Formula  Space group  Case  Method  Result
CS<sub>4</sub>Sc<sub>5</sub>  I4/m  -  r²SCAN  phonon-limited resistivity at 300 K along the most conductive direction (r2SCAN, with any spin-orbit correction) 23.14 μΩ cm
Ti2PdC  P63/mmc  -  r²SCAN  phonon-limited resistivity at 300 K along the most conductive direction (r2SCAN, with any spin-orbit correction) 39.11 μΩ cm
Ga₂Cu₂Er  #139  spin-orbit: if heavy  r²SCAN  phonon-limited resistivity at 300 K along the most conductive direction (r2SCAN, with any spin-orbit correction) 13.21 μΩ cm; resistivity anisotropy ρ<sub>max</sub>/ρ<sub>min</sub> (r2SCAN, with any spin-orbit correction) 1.44; phonon contribution to the resistivity at 77 K from Ziman's formula with the r2SCAN functional and any spin-orbit coupling (SOC) correction 3.40 μΩ cm; phonon-limited TCR at 300 K 0.347 % per K; τ<sub>Drude</sub> (300 K, r2SCAN, SOC-corrected where applicable) 7.1 fs; bare plasma frequency from the r2SCAN functional, after any correction for spin-orbit effects 6.45 eV